Crystal  Space group  Method  Remark  Result
HfN4NbTaTi  P2/m  DFT-PBEsol  -  unit cell volume 83.51 Å³; number of formula units Z 1
Cl6Cu2Zr  R-3  r2SCAN+rVV10  -  unit cell volume (hexagonal axes) 609.1 Å³; number of formula units Z 3; volume per atom 22.56 Å³
BiSnTe3  P21/m  r2SCAN+rVV10  -  unit cell volume 333.4 Å³; number of atoms in the cell 10
HfVNiSi2  I-4m2  SevenNet-l3i5 (machine-learned potential)  -  unit-cell volume (Z = 2) 145.0 Å³
Fe3Ir2Pd  P4/mmm  DFT (r2SCAN)  -  volume of the conventional unit cell (6 atoms) 80.94 Å³
Cl6GaLiNi  P-31c  DFT-PBEsol  not the ground state  cell volume V 334.3 Å³; number of atoms in the cell 18
As2Mg2Zn  Ibam  TM  -  unit cell volume (20 atoms) 383.5 Å³
LiNbO3 (LN)  Cmcm  SevenNet-l3i5 (machine-learned potential)  -  cell volume 296.0 Å³; number of atoms in the cell 20
CdSn3Zn2O6  Cmm2  rev-vdW-DF2  -  conventional cell volume (Z = 2) 421.8 Å³
Ge2NiPd  Pmc21  MACE-MPA-0 (machine-learned potential)  -  cell volume (8 atoms) 120.5 Å³
HgS5Zn4  R3m  DFT-PBEsol  -  volume of the unit cell (hexagonal axes) 611.2 Å³; number of formula units Z 3; volume per atom 20.37 Å³
SnZr3  Pmmn  BEEF-vdW  -  unit cell volume (8 atoms) 181.0 Å³
rutile WO2  P42/mnm  DFT-PBEsol  -  unit cell volume 66.01 Å³; number of atoms in the cell 6
Sb2Te3 (antimony(III) telluride)  Pnma  r2SCAN+D4  -  unit cell volume 649.2 Å³; number of formula units Z 4; volume per atom 32.46 Å³
Cu2Hf  I4/mmm  DFT (r2SCAN)  -  volume of the unit cell 89.04 Å³; number of formula units Z 2
O6TiZr2  P42/mnm  DFT (r2SCAN)  -  cell volume 216.2 Å³; number of atoms in the cell 18; volume per atom 12.01 Å³